Calculated properties

[r²SCAN] Br2 La2 O7 Ta2 (space group C2/m, #12): modulus of rigidity (G) = 34 GPa, Young's modulus = 88 GPa
[r²SCAN] Au1 Ba1 La1 (space group I4mm, #107): modulus of rigidity (G) = 12.6 GPa, Young's modulus = 33.2 GPa, Poisson's ratio ν = 0.32, density ρ = 7.06 g/cc, bulk modulus under hydrostatic loading = 30.1 GPa, A^U = 0.42
[r²SCAN] Al1 Ge3 Y2 (space group Pnma, #62): modulus of rigidity (G) = 44.8 GPa, Young's modulus = 113 GPa, Poisson's ratio ν = 0.26, density ρ = 5.54 g/cc, bulk modulus under hydrostatic loading = 77.9 GPa, A^U = 0.46
[r2SCAN+rVV10] Ga2 Te5 (space group C2/m, #12): modulus of rigidity (G) = 14.2 GPa, Young's modulus = 34.8 GPa, Poisson's ratio ν = 0.23, density ρ = 5.76 g/cc, bulk modulus under hydrostatic loading = 19.1 GPa, A^U = 1.3; vs expt.: Ga2 Te5 (tetragonal, I4/m): density 5.85 g/cm³ (single crystal, directly measured density)
[r2SCAN+rVV10] S2 Tb1 Tl1 (space group R-3m, #166): modulus of rigidity (G) = 30.1 GPa, Young's modulus = 76.0 GPa, Poisson's ratio ν = 0.26, density ρ = 6.85 g/cc, bulk modulus under hydrostatic loading = 52.8 GPa, A^U = 0.62
[r2SCAN+U] CuMnO3 (space group P-1): modulus of rigidity (G) = 78.6 GPa, Young's modulus = 205 GPa, Poisson's ratio ν = 0.31, density ρ = 5.71 g/cc, bulk modulus under hydrostatic loading = 166 GPa, A^U = 0.88
[r²SCAN] ThRhGa (space group P-62m): modulus of rigidity (G) = 41.2 GPa, Young's modulus = 111 GPa, Poisson's ratio ν = 0.35, density ρ = 11 g/cc, bulk modulus under hydrostatic loading = 125 GPa, A^U = 0.16
[r2SCAN+rVV10] C20H20MnN2O8 (space group P-1): modulus of rigidity (G) = 9.1 GPa, Young's modulus = 24.0 GPa, Poisson's ratio ν = 0.32, density ρ = 1.72 g/cc, bulk modulus under hydrostatic loading = 19.5 GPa, A^U = 5.8
[r²SCAN] B2 Ir3 Nd1 (space group P6/mmm, #191): modulus of rigidity (G) = 105 GPa, Young's modulus = 277 GPa, Poisson's ratio ν = 0.32, density ρ = 15 g/cc, bulk modulus under hydrostatic loading = 245 GPa, A^U = 2.7
[r2SCAN+rVV10] P2 Sb1 Y4 (space group Cmcm, #63): modulus of rigidity (G) = 42.8 GPa, Young's modulus = 109 GPa, Poisson's ratio ν = 0.27, density ρ = 4.97 g/cc, bulk modulus under hydrostatic loading = 77.9 GPa, A^U = 0.42
[r²SCAN] Mo2 Nb2 W3 (space group C2/m, #12): modulus of rigidity (G) = 113 GPa, Young's modulus = 296 GPa, Poisson's ratio ν = 0.31, density ρ = 13.5 g/cc, bulk modulus under hydrostatic loading = 262 GPa, A^U = 0.22
[r²SCAN] Nb2 O10 Sr2 Ti1 Tl2 (space group Ccc2, #37): modulus of rigidity (G) = 27 GPa, Young's modulus = 69 GPa
[r²SCAN] Ni1 P2 Y2 (space group P63/mmc, #194): modulus of rigidity (G) = 63.4 GPa, Young's modulus = 160 GPa, Poisson's ratio ν = 0.26, density ρ = 5.19 g/cc, bulk modulus under hydrostatic loading = 113 GPa, A^U = 0.14
[r²SCAN] Eu3 Pd2 (space group R-3, #148): modulus of rigidity (G) = 16.9 GPa, Young's modulus = 44.3 GPa, Poisson's ratio ν = 0.31, density ρ = 8.04 g/cc, bulk modulus under hydrostatic loading = 39.3 GPa, A^U = 0.10
[r²SCAN] Cu2 Mg1 Sr2 (space group Immm, #71): modulus of rigidity (G) = 15.9 GPa, Young's modulus = 41.1 GPa, Poisson's ratio ν = 0.29, density ρ = 4.09 g/cc, bulk modulus under hydrostatic loading = 33.0 GPa, A^U = 0.40
[r2SCAN+U] hexagonal Cs2NaFeF6 (space group R-3m, #166): modulus of rigidity (G) = 19.5 GPa, Young's modulus = 50.1 GPa, Poisson's ratio ν = 0.28, density ρ = 4.43 g/cc, bulk modulus under hydrostatic loading = 38.7 GPa, A^U = 0.08
[r²SCAN] LaSc(PO4)2 (space group P-3m1): modulus of rigidity (G) = 53.1 GPa, Young's modulus = 139 GPa, Poisson's ratio ν = 0.31, density ρ = 3.87 g/cc, bulk modulus under hydrostatic loading = 119 GPa, A^U = 1.4
[r2SCAN+rVV10] Ag2SnSe3 (space group Cmc21): modulus of rigidity (G) = 10.4 GPa, Young's modulus = 29.0 GPa, Poisson's ratio ν = 0.40, density ρ = 5.78 g/cc, bulk modulus under hydrostatic loading = 48.7 GPa, A^U = 0.31; vs expt.: Ag2SnSe3 (cubic): density 7.02 g/cm³ (synthesized at 6.5 GPa and 1000 C)
[r2SCAN+rVV10] As2 Ba1 Se4 (space group Cc, #9): modulus of rigidity (G) = 9.9 GPa, Young's modulus = 26.1 GPa, Poisson's ratio ν = 0.32, density ρ = 5.00 g/cc, bulk modulus under hydrostatic loading = 20.8 GPa, A^U = 1.4
[r2SCAN+rVV10] NaCl·2H2O (space group P21/c): modulus of rigidity (G) = 8.1 GPa, Young's modulus = 21.8 GPa, Poisson's ratio ν = 0.34, density ρ = 1.72 g/cc, bulk modulus under hydrostatic loading = 22.4 GPa, A^U = 0.41; vs expt.: density 1.63 g/cm³ (hydrohalite, specific gravity)
[r²SCAN] WIr7 (space group Fm-3m): modulus of rigidity (G) = 243 GPa, Young's modulus = 600 GPa, Poisson's ratio ν = 0.23, density ρ = 22.1 g/cc, bulk modulus under hydrostatic loading = 377 GPa, A^U = 0.19
[r2SCAN+rVV10] Mn2 Se8 Zr3 (space group C2/m, #12): modulus of rigidity (G) = 24.8 GPa, Young's modulus = 62.5 GPa, Poisson's ratio ν = 0.26, density ρ = 5.34 g/cc, bulk modulus under hydrostatic loading = 43.1 GPa, A^U = 0.19
[r²SCAN] EuEr2S4 (space group Pnma): modulus of rigidity (G) = 37.2 GPa, Young's modulus = 93.9 GPa, Poisson's ratio ν = 0.26, density ρ = 6.20 g/cc, bulk modulus under hydrostatic loading = 64.7 GPa, A^U = 0.24; vs expt.: density 6.18 g/cm³ (CaFe2O4 type, single crystal, X-ray)
[r²SCAN] C1 In2 N1 Ti4 (space group P-3m1, #164): modulus of rigidity (G) = 102 GPa, Young's modulus = 248 GPa, Poisson's ratio ν = 0.21, density ρ = 6.32 g/cc, bulk modulus under hydrostatic loading = 144 GPa, A^U = 0.01